Within PET-MAD-S 1.6 (machine-learned potential), Bi₂K₂RbNa₃ (space group P3m1) is found to have a conventional cell volume of 316.5 Å³ and a number of atoms in the cell of 8.

Within DFT (r2SCAN), Nb₂WTa₂C₅ (space group P3m1) is found to have a volume of the unit cell of 112.9 Å³, a number of formula units Z of 1 and a volume per atom of 11.29 Å³.

Within hybrid DFT (HSE06), L10 FeCo (space group P4/mmm) is found to have a unit cell volume of 23.59 Å³, a number of formula units Z of 1 and a volume per atom of 11.79 Å³.

VB3 (space group R-3m) was studied in DFT (r2SCAN), where its cell volume (hexagonal axes) equals 202.0 Å³ and its number of atoms in the cell equals 24.

Within r²SCAN+rVV10, RhNb2O7 (space group C2/c) is found to have a conventional cell volume (40 atoms) of 454.0 Å³.

Within DFT (r2SCAN), MgZn5Se6 (space group P3m1) is found to have a volume of the unit cell of 279.9 Å³, a number of atoms in the cell of 12 and a volume per atom of 23.32 Å³.

Within LAK, Hf3TiO8 (space group I-42m) is found to have a volume of the unit cell of 265.4 Å³ and a number of formula units Z of 2.

ZnCdO₂ (space group R3m) was studied in DFT (PBE), where its conventional cell volume (hexagonal axes) equals 175.3 Å³ and its number of atoms in the cell equals 12.

SnCu₃Ba₄O₉ (space group Pm3̄n) was studied in DFT (r2SCAN), where its volume of the unit cell (Z = 2) equals 507.6 Å³.

ZrKTe₂ (space group R3m) was studied in DFT (PBEsol), where its volume of the conventional unit cell (hexagonal axes, 12 atoms) equals 361.7 Å³ and its volume per atom equals 30.14 Å³.

Zn₂Gd₂P₃ (space group C2/m) was studied in PBE+U, where its unit cell volume (28 atoms) equals 557.2 Å³.

Fe₂Sb₃ (space group R3̄c) was studied in HSE12 (remark: doubtful), where its cell volume V (hexagonal axes) equals 675.0 Å³ and its number of atoms in the cell equals 30.

AlGaSe5 (space group I-4) was studied in DFT (LDA), where its conventional cell volume (Z = 2) equals 326.9 Å³.

Mg3CdO4 (space group C2/m) was studied in MACE-MPA-0 (machine-learned potential), where its unit cell volume (16 atoms) equals 170.8 Å³ and its volume per atom equals 10.68 Å³.

Within DFT (r2SCAN), Sr2TiVN4 (space group P4mm) is found to have a unit cell volume of 113.4 Å³ and a number of atoms in the cell of 8.

CdHgSeTe (space group I4̄m2) was studied in PET-OMat-S (machine-learned potential), where its unit-cell volume equals 1070 Å³, its number of formula units Z equals 8 and its volume per atom equals 33.45 Å³.

MnRb₂Br₅ (space group P4/mmm) was studied in r²SCAN+U+rVV10, where its volume of the conventional unit cell (8 atoms) equals 274.9 Å³ and its volume per atom equals 34.36 Å³.

Within r²SCAN+D3(BJ)-ATM, BiNbLi₂O₆ (space group R3̄) is found to have a volume of the conventional unit cell (hexagonal axes) of 332.5 Å³ and a number of formula units Z of 3.

Within DFT (PBEsol), In₃Ni (space group Immm) is found to have a unit cell volume (8 atoms) of 164.2 Å³.

Within r²SCAN+D3(BJ), Zr₄S₄Se₃Te (space group P3m1) is found to have a unit-cell volume of 296.4 Å³, a number of formula units Z of 1 and a volume per atom of 24.70 Å³.

ReFeF₇ (space group P2₁) was studied in r²SCAN+U+rVV10, where its cell volume equals 478.4 Å³ and its number of formula units Z equals 4.

Li₂Ca₂SeTeF₂ (space group P4mm) was studied in DFT (PBEsol), where its conventional cell volume (Z = 1) equals 143.9 Å³.

Within MACE-MPA-0 (machine-learned potential), AlLaOSe₂ (space group P4/nmm) is found to have a unit cell volume (Z = 2) of 212.5 Å³.

Ga4SbN3 (space group P-43m) was studied in DFT (LDA), where its cell volume V equals 116.6 Å³ and its number of formula units Z equals 1.

YSc2Al6 (space group P6/mmm) was studied in PET-OMat-S (machine-learned potential), where its volume of the conventional unit cell (Z = 1) equals 173.3 Å³.

Within DFT (r2SCAN), BiSnCaBaO₆ (space group F4̄3m) is found to have a volume of the conventional unit cell of 599.5 Å³, a number of atoms in the cell of 40 and a volume per atom of 14.99 Å³.

Within DFT (r2SCAN), Ga₂C (space group P3̄m1) is found to have a cell volume V (3 atoms) of 38.58 Å³ and a volume per atom of 12.86 Å³.

rock-salt CsBr was studied in PET-OMat-S (machine-learned potential), where its volume of the unit cell equals 404.8 Å³ and its number of formula units Z equals 4.

Within PET-OMat-S (machine-learned potential), C₄VMo₇ (space group P3m1) is found to have a unit cell volume (Z = 1) of 148.6 Å³.

Within DFT (r2SCAN), ThTcRuP2 (space group P4/nmm) is found to have a conventional cell volume of 168.4 Å³ and a number of atoms in the cell of 10.

Within DFT (r2SCAN), AlRuIrTa (space group R3m) is found to have a volume of the unit cell (hexagonal axes) of 177.8 Å³, a number of formula units Z of 3 and a volume per atom of 14.82 Å³.

PbZnAg₄La₂ (space group R3̄m) was studied in DFT (PBE), where its volume of the conventional unit cell (hexagonal axes, Z = 3) equals 573.2 Å³ and its volume per atom equals 23.88 Å³.